tetragonal potassium cobalt neptunium oxide K₂CoNpO₆ (I4/mmm) was studied in HSE06, where its computed least direct gap equals 2.24 eV and its computed band gap with spin-orbit coupling equals 2.16 eV.
A dilute Sc solute in Ag (Fm-3m) was studied in r2SCAN (remark: it replaces Ag), where its heat of solution from its element equals -0.51 eV, its heat of solution at saturation equals 0.42 eV, its change of volume equals 3.4 Å³ per solute atom and its strongest binding with a neighbouring vacancy equals -0.05 eV.
Within r2SCAN, monoclinic rubidium lanthanum niobium oxide RbLa₂NbO₆ (C2/m) is found to have a quadrupole coupling size (Nb) of 70.5 MHz and a highest NQR line (Nb) of 11.8 MHz.
Within r2SCAN+U, Sr8Mg3FeMo4O24 (C2/m) is found to have an electron density of states mass of 2.0 m_e, an effective density of conduction states at 300 K of 7.2e+19 per cm³, a distance to the next conduction band of its spin of 0.04 eV, a hole density of states mass of 13 m_e, an effective density of valence states at 300 K of 1.1e+21 per cm³ and a distance to the next valence band of its spin of 1.29 eV.
tetragonal intermetallic Ni₃Cu₂Pb (P4/nmm) was studied in r2SCAN, where its bulk modulus equals 89 GPa.
tetragonal intermetallic W₂Rh₉Cu (P4/mmm) was studied in r2SCAN, where its computed band gap with spin-orbit coupling equals 0.00 eV.
Within r2SCAN+rVV10, orthorhombic TlPbI₂Cl (Cmcm) is found to have an energy above hull of 16 meV/atom, a cohesive energy of 2.87 eV/atom, a density of 6.29 g/cm³ and a formation energy with spin-orbit coupling of -0.848 eV/atom.
hexagonal hafnium zinc nitride Hf₂ZnN (P6₃/mmc) (under 3 GPa pressure) was studied in r2SCAN+SOC, where its density of states within about 0.2 eV of the Fermi level equals 0.372 states/eV per atom.
Fe5In (P-3m1) was studied in PBEsol, where its net magnetic moment equals 1.90 μB/atom.
monoclinic ZrGe₂SSe₅ (Cm) was studied in rev-vdW-DF2, where its density of states within about 0.2 eV of the Fermi level equals 0.277 states/eV per atom.
Within r2SCAN+U, triclinic iron aluminum tungsten oxide FeAlW₂O₈ (P-1) is found to have a shear modulus of 102 GPa, a Young's modulus of 266 GPa, a Poisson ratio of 0.30, a density of 7.69 g/cm³, a hydrostatic bulk modulus of 222 GPa and a universal anisotropy index of 0.36.
Within HSE06, tetragonal Ag₂MgSiS₄ (I-42m) is found to have a computed band gap of 2.62 eV.
monoclinic magnesium manganese selenide Mg₃MnSe₄ (P2/c) was studied in r2SCAN, where its energy above hull equals 25 meV/atom, its cohesive energy equals 3.62 eV/atom and its density equals 4.51 g/cm³.
tetragonal neodymium cadmium telluride Nd₅CdTe₄ (I4/m) was studied in r2SCAN+rVV10, where its density equals 7.07 g/cm³, its energy above competing phases equals 2 meV/atom and its states at Fermi level equals 0.39 per eV per atom.
orthorhombic intermetallic Ba₂Rh₂Cu (Immm) was studied in r2SCAN, where its elastic constant (C44) equals 12.4 GPa, its elastic constant (C55) equals 6.1 GPa and its elastic constant (C66) equals 18.5 GPa.
tetragonal intermetallic Pt₄Ni₃Sn (I4/mmm) (without spin polarization) was studied in HISS, where its density of states within about 0.4 eV of the Fermi level equals 0.839 states/eV per atom.